Computed values

Calculations on sulfur-site iodine in 2H-molybdenum disulfide with DD-RSH-CAM yield a zero phonon line (hole capture at charge 0) of 0.95 eV, a relaxation energy (hole capture at charge 0) of 0.11 eV, a mean phonon energy (hole capture at charge 0) of 32 meV, a lower bound on the Huang Rhys factor (hole capture at charge 0) of 3.4, a classical barrier to nonradiative capture (hole capture at charge 0) of 1.64 eV and an emission peak if radiative (hole capture at charge 0) of 0.84 eV.
With DD-RSH-CAM, we obtain for an oxygen interstitial in indium gallium zinc oxide (ZnInGaO4) (space group R3m, No. 160) a zero phonon line (electron capture at charge +1) of 2.28 eV, a relaxation energy (electron capture at charge +1) of 1.64 eV, a mean phonon energy (electron capture at charge +1) of 107 meV, a lower bound on the Huang Rhys factor (electron capture at charge +1) of 15.3 and a classical barrier to nonradiative capture (electron capture at charge +1) of 0.06 eV.
With r2SCAN with HSE06 band edges, we obtain for interstitial Sr in delta′-SrSiO3 (space group P21/c) (remark: further charges may be stable) a zero phonon line (hole capture at charge +1) of 4.88 eV, a relaxation energy (hole capture at charge +1) of 0.95 eV, an emission peak if radiative (hole capture at charge +1) of 3.93 eV and an emission width at 300 K (hole capture at charge +1) of 0.60 eV.
Calculations on Li on Sr's site in Ruddlesden-Popper Sr2TiO4 (space group I4/mmm) with r2SCAN with HSE06 band edges yield a zero phonon line (electron capture at charge 0) of 2.76 eV, a mean phonon energy (electron capture at charge 0) of 54 meV, a lower bound on the Huang Rhys factor (electron capture at charge 0) of 21.4, a classical barrier to nonradiative capture (electron capture at charge 0) of 0.56 eV and an emission peak if radiative (electron capture at charge 0) of 1.61 eV.
With r2SCAN with HSE06 band edges, we obtain for Li on Ca's site in Li4CaB10O16(OH)4 (space group Pnc2) (remark: further charges may be stable) a zero phonon line (electron capture at charge 0) of 4.89 eV, a relaxation energy (electron capture at charge 0) of 1.91 eV, a mean phonon energy (electron capture at charge 0) of 140 meV, a classical barrier to nonradiative capture (electron capture at charge 0) of 1.15 eV, an emission peak if radiative (electron capture at charge 0) of 2.97 eV and an emission width at 300 K (electron capture at charge 0) of 1.22 eV.
Calculations on an antimony-on-aluminum antisite in ordered Ga0.2Al0.8Sb (space group Imm2, No. 44) (4d site at (0, 0.4, 0.0)) with r2SCAN+rVV10 with HSE06 band edges yield a zero phonon line (hole capture at charge 0) of 0.86 eV, a relaxation energy (hole capture at charge 0) of 0.07 eV, an emission peak if radiative (hole capture at charge 0) of 0.79 eV and an emission width at 300 K (hole capture at charge 0) of 0.14 eV.
Calculations on a hydrogen vacancy in K2(OH)Br (space group P21/m, No. 11) with r2SCAN with HSE06 band edges (remark: further charges may be stable) yield a zero phonon line (hole capture at charge -1) of 3.45 eV, a relaxation energy (hole capture at charge -1) of 1.04 eV, a mean phonon energy (hole capture at charge -1) of 25 meV, a lower bound on the Huang Rhys factor (hole capture at charge -1) of 41.8, a classical barrier to nonradiative capture (hole capture at charge -1) of 1.39 eV and an emission peak if radiative (hole capture at charge -1) of 2.40 eV.
Calculations on an aluminum vacancy in strontium thioaluminate (SrAl2S4) (space group Fddd, No. 70) (32h site at (0.08, 0.3, 0.25)) with r2SCAN with HSE06 band edges (remark: further charges may be stable) yield a zero phonon line (electron capture at charge -2) of 1.85 eV, a relaxation energy (electron capture at charge -2) of 0.80 eV, a mean phonon energy (electron capture at charge -2) of 34 meV, a lower bound on the Huang Rhys factor (electron capture at charge -2) of 23.8, a classical barrier to nonradiative capture (electron capture at charge -2) of 0.34 eV and an emission peak if radiative (electron capture at charge -2) of 1.04 eV.
With r2SCAN with HSE06 band edges, we obtain for a calcium-on-lanthanum antisite in Ca2LaNbO6 (space group R3, No. 146) a zero phonon line (electron capture at charge 0) of 4.32 eV, a relaxation energy (electron capture at charge 0) of 1.18 eV, a mean phonon energy (electron capture at charge 0) of 51 meV, a lower bound on the Huang Rhys factor (electron capture at charge 0) of 23.1, a classical barrier to nonradiative capture (electron capture at charge 0) of 2.08 eV and an emission peak if radiative (electron capture at charge 0) of 3.14 eV.